In7AlAs8 in F-43m, Sn on In's site, site 4a at 0 0 0, in the growth that favours it most
functional: r2SCAN+rVV10 with HSE06 band edges
remark: further charges may be stable
formation energy (E$_F$ = E$_g$/2): -0.25 eV

Sc3 Y2 in R$\bar{3}$m, No. 166
functional: r2SCAN
hyperbolic bandwidth: 0.00 eV
average interband ε₂ between 800 and 2500 nm: 29

Ba2CoPdO6 in C2/m
functional: r2SCAN+U
average Bader charge of Ba: 1.62 e
average Bader charge of Co: 1.68 e
average Bader charge of Pd: 1.48 e
average Bader charge of O: -1.07 e

Fe1 O6 Sr1 Te1 in C2, No. 5
functional: r2SCAN
crystal density: 4.96 g/cm³
E$_{hull}$ (compound itself excluded from the hull): -15 meV per atom
E$_{coh}$: 4.66 eV per atom

Ag2 Cu3 Fe1 Sn6 in P3m1, No. 156
functional: LDA
total magnetic moment per atom: 0.2 μB/atom

Hf1 Ir1 Mg1 Rh1 in F$\bar{4}$3m, No. 216
functional: BEEF-vdW
lowest zone-centre optic mode frequency (negative when imaginary): 146.8 1/cm

Nb1 Ta2 in I4/mmm, No. 139
functional: PBEsol
computed band gap E$_g$: 0.0 eV

FeTaSe4 in Pmn21
functional: r2SCAN+rVV10
computed band gap E$_g$: 0.0 eV

Ca4 N4 Si1 in P2$_1$/c, No. 14, phosphorus incorporated on the silicon sublattice (PSi)
functional: r2SCAN with HSE06 band edges
E(0/1+) - E$_{VBM}$: 2.43 eV
E$_{CBM}$ - E(0/1+): 0.03 eV

AgAlO2 in P63/mmc
functional: r2SCAN+U
K$_0$: 175 GPa

(100) B2 YbCd surface, outermost layer Yb, subsurface Cd and, on the other side, outermost layer Cd, subsurface Yb
functional: r2SCAN
mean surface energy γ: 0.99 J/m²
isotropic part of the mean tensile surface stress: 0.7 N/m

Fe2 Ga1 O9 Sr3 in P$\bar{3}$m1, No. 164
functional: r2SCAN+U
ρλ along the worst axis: 56.4 ×10⁻¹⁶ Ω m²
degree of transport spin polarisation: 78 %

Ba1 Bi2 O4 in R$\bar{3}$m, No. 166
functional: MACE-MPA-0+D3(BJ) (machine-learned potential)
lowest zone-centre optic mode frequency (negative when imaginary): 42.70 1/cm

B1 Rh4 Y2 Zn2 in I4/mmm, No. 139
functional: r2SCAN
dip position in the reflection spectrum: 550 nm
reflectance at the dip minimum: 50 %

Al1 La1 Se1 Te1 in Pm, No. 6
functional: HSE06
shortest Se nearest-neighbour distance: 2.474 angstrom
longest Se bond length in the first coordination shell: 2.596 angstrom

Mo5 Nb6 Pt1 in Immm, No. 71
functional: r2SCAN
450 nm reflectance: 57 %
550 nm reflectance: 62 %
633 nm reflectance: 68 %
650 nm reflectance: 68 %